Sn6Mn6Ti (P6/mmm)
functional: r2SCAN
nearest neighbours (Mn–Sn): 2.75 Å
nearest neighbours (Ti–Sn): 2.92 Å